Calculated properties

With r2SCAN+rVV10, we obtain for CaP(10-10) [P-62m] deposited on ThO2(110) [Fm-3m] an ideal work of separation (W_sep) of 1.23 J m⁻², a smallest cross-interface atomic separation of 2.30 Å and an interface dipole potential of 1.23 eV.
Calculations on orthorhombic LaRh5Si2 [Immm, #71] with r²SCAN yield a n(La 5d) per atom summed over filled states of 2.0, a barycentre of the filled part of the La 5d band referenced to the Fermi energy of -2.67 eV, a n(La 4f) per atom summed over filled states of 0.2, a barycentre of the filled part of the La 4f band referenced to the Fermi energy of -1.74 eV, a n(Rh 4d) per atom summed over filled states of 8.3 and a barycentre of the filled part of the Rh 4d band referenced to the Fermi energy of -2.58 eV.
With r2SCAN+rVV10, we obtain for monoclinic TiC2N6H12F6 [C2/m, #12] a nearest-neighbour N–H distance of 1.01 Å, a nearest-neighbour C–N distance of 1.33 Å, a nearest-neighbour H–F distance of 1.84 Å and a nearest-neighbour Ti–F distance of 1.87 Å.
With HSE06, we obtain for interstitial W in CaWO4 [I41/a] a (+/0) defect level above the top of the valence band of 3.91 eV and a (+/0) defect level below the bottom of the conduction band of 1.77 eV.
With PBEsol, we obtain for scheelite-type BaMoO4 a lowest zone-center optical phonon frequency (negative if imaginary) of 74.81 1/cm, a mean κ_lat (T = 300 K) of 2.294 W/(m K), a phonon thermal conductivity perpendicular to the c-axis at 300 K of 2.415 W/(m K), a κ_ph ∥ c at 300 K of 2.053 W/(m K) and an average lattice thermal conductivity of the isotopically pure crystal at 300 K of 2.309 W/(m K).
Calculations on AgSn2Bi [R-3m] with r2SCAN+rVV10 yield an ε_2^inter(0.5 eV) of 80, an ε_2^inter(0.75 eV) of 55, an ε_2^inter(1 eV) of 39, an ε_2^inter(1.25 eV) of 26, an ε_2^inter(1.5 eV) of 18 and an ε_2^inter(2 eV) of 12.
Calculations on monoclinic Hf4NSe5 [C2/m, #12] with r²SCAN yield a volume per atom of 20.6 Å3/atom.
With HISS, we obtain for a (001)-oriented film of Ti3Ni (~8 Å thick, outermost Ni replaced by Cu) a calculated band-gap energy of 0.00 eV.
Calculations on NiPd2Se4 [C2/m] with r²SCAN yield a ⟨q_Bader⟩(Ni) of 0.47 e, a ⟨q_Bader⟩(Pd) of 0.25 e and a ⟨q_Bader⟩(Se) of -0.24 e.
With r²SCAN, we obtain for a (102)-oriented tetragonal B2CS surface [I-42d, #122] (terminated by B over B2C2S2) a calculated surface band gap of 0.24 eV.
Calculations on orthorhombic AgN2Br [Amm2, #38] with r2SCAN+rVV10 shifted to the HSE06 gap yield an index of refraction for a-polarized light (589 nm) of 1.61, a refractive index n_b at 589 nm of 1.87 and a refractive index n_c at 589 nm of 1.96.
Calculations on a-Si0.57Ca0.22Al0.21O1.198N0.318 with r2SCAN+rVV10 (remark: a learned potential made the glass) yield a volumetric mass density of 2.77 g/cm³.
Calculations on a (10-11)-oriented rhombohedral ZrFe6Ge4 surface [R-3m, #166] (terminated by half a plane of Zr over Fe) with r²SCAN yield a direction-averaged surface stress (tensile positive) of 1.2 N/m.
With r2SCAN+rVV10, we obtain for tetragonal CaLa2SnO [P4/mmm, #123] an ε_2^inter(3 eV) of 10 and an ε_2^inter(5 eV) of 6.3.
With r²SCAN, we obtain for 1:2 ordered perovskite Ba3CaTa2O9 a compression modulus of 136 GPa.
With r²SCAN, we obtain for hexagonal Mg2Ti3O8 [P63mc, #186] a density of states effective mass for electrons of 7.9 m_0, a CB effective density of states at 300 K of 5.6e+20 cm^-3, an energy separation between the two lowest conduction bands of 0.00 eV, an effective hole mass of 6.1 m_0, a hole DOS effective mass of 18 m_0 and an effective DOS N_v (T = 300 K) of 1.9e+21 cm^-3.